DFT results

Pb2Cd2SSe3 [Pm]; PBEsol; volume 25 Å³/atom
HgCaCs₂Cl₆ [Fm3̄m]; r²SCAN+rVV10; volume 30 Å³/atom
Ba4Mg3Zn2 [C2/m]; r2SCAN; volume 38 Å³/atom
Ta₅Ge₃ [I4/mcm]; PET-OMATPES (a learned potential that was trained on r²SCAN), at its own relaxed structure and not DFT's; volume 17 Å³/atom